1. RuCuAl2 (Cmmm): PBEsol+DMFT Sommerfeld parameter γ 3.696 mJ/(mol K²)
2. LaRhNiP2 (I-4m2): PBEsol+DMFT Sommerfeld parameter γ 7.985 mJ/(mol K²)
3. YCoSi (P4/nmm): PBEsol+DMFT Sommerfeld parameter γ 8.592 mJ/(mol K²)
4. MoRuCo (P63/mmc): PBEsol+DMFT Sommerfeld parameter γ 5.463 mJ/(mol K²)
5. VO (P63mc): PBEsol+DMFT Sommerfeld parameter γ 10.748 mJ/(mol K²)
6. CoB (Pnma): PBEsol+DMFT Sommerfeld parameter γ 0.612 mJ/(mol K²) [lab value: Sommerfeld coefficient = 0.66 mJ/(mol K²)]
7. LuPt2Ni (P4/mmm): PBEsol+DMFT Sommerfeld parameter γ 18.512 mJ/(mol K²)
8. HfNbGaC (P-6m2): PBEsol+DMFT Sommerfeld parameter γ 2.744 mJ/(mol K²)
9. VSn2S4Se2 (C2/m): PBEsol+DMFT Sommerfeld parameter γ 36.297 mJ/(mol K²)
10. Co8Ga (I4/mmm): PBEsol+DMFT Sommerfeld parameter γ 148.95 mJ/(mol K²)
11. Co2PtNi8 (C2/m), (001) surface, 5.4 Å film: PBEsol+DMFT Sommerfeld parameter γ 407.7 mJ/(mol K²)
12. Zn3CoN (P4/mmm): PBEsol+DMFT Sommerfeld parameter γ 8.985 mJ/(mol K²)
13. LaFeSi (P4/nmm): PBEsol+DMFT Sommerfeld parameter γ 8.895 mJ/(mol K²)
14. CoNiIn6 (P4/mmm): PBEsol+DMFT Sommerfeld parameter γ 15.616 mJ/(mol K²)
15. Ca2Ni4AgSb3 (P-4m2), in the Ca2Pd4AgSb3 lattice: PBEsol+DMFT Sommerfeld parameter γ 28.80 mJ/(mol K²)
16. H2V2O5 (C2/m), biaxially strained by -2.4% in the (001) plane: PBEsol+DMFT Sommerfeld parameter γ 41.841 mJ/(mol K²)
17. MoCo5 (Cmmm): PBEsol+DMFT Sommerfeld parameter γ 49.800 mJ/(mol K²)
18. SnMoS3Te (P3m1): PBEsol+DMFT Sommerfeld parameter γ 1.764 mJ/(mol K²)
19. Mo2CrRuN4 (10-10) (P-3m1), 12.2 Å thin film: PBEsol+DMFT Sommerfeld parameter γ 27.008 mJ/(mol K²)
20. Sc3Ru2Ga (P4/mmm): PBEsol+DMFT Sommerfeld parameter γ 8.106 mJ/(mol K²)
21. ordered Fe2Sb0.25As0.5P0.25 (Imm2): PBEsol+DMFT Sommerfeld parameter γ 56.52 mJ/(mol K²)
22. Y5Nb2O12 (C2/m), -2% biaxial strain in the (001) plane: PBEsol+DMFT Sommerfeld parameter γ 3.57 mJ/(mol K²)
23. Ta2W3Mo2 (0001) (R-3m), 12.9 Å thin film: PBEsol+DMFT Sommerfeld parameter γ 15.925 mJ/(mol K²)
24. BaPbHfNbO6 (F-43m): PBEsol+DMFT Sommerfeld parameter γ 12.82 mJ/(mol K²)